First-principles data

* CeRhAsN in P4/nmm, No. 129: DFT (r2SCAN) volume of the unit cell 137.4 Å³, number of formula units Z 2
* InAl3N2As2 in Cm, No. 8: DFT-PBEsol volume of the unit cell (16 atoms) 276.2 Å³
* L21 MnFe2Al: SevenNet-l3i5 (machine-learned potential) (remark: not the ground state) cell volume 183.4 Å³, number of formula units Z 4
* GaAl2P3 in Cc, No. 9: DFT (r2SCAN) cell volume 489.8 Å³, number of atoms in the cell 24
* PdTe in F-43m: r2SCAN-L unit-cell volume (8 atoms) 219.5 Å³, volume per atom 27.43 Å³
* Co4Ga in R-3m: DFT (r2SCAN) cell volume V (hexagonal axes) 342.0 Å³, number of atoms in the cell 30, volume per atom 11.40 Å³
* pyrite IrO2: vdW-DF-C09 unit cell volume 115.3 Å³, number of formula units Z 4
* PbHfO3 in Ima2: DFT (r2SCAN) cell volume V (20 atoms) 303.3 Å³, volume per atom 15.17 Å³
* CrCo2 in Fmmm: DFT (r2SCAN) unit cell volume 124.4 Å³, number of formula units Z 4
* K2N2Cl in C2/m: PET-MAD-S 1.6 (machine-learned potential) unit-cell volume (10 atoms) 236.8 Å³, volume per atom 23.68 Å³
* PuAl2 in Cmmm, No. 65: DFT (r2SCAN) volume of the conventional unit cell 116.0 Å³, number of atoms in the cell 6, volume per atom 19.33 Å³
* Y4Ni3Ga16 in P4/mmm, No. 123: DFT (r2SCAN) unit cell volume (23 atoms) 397.4 Å³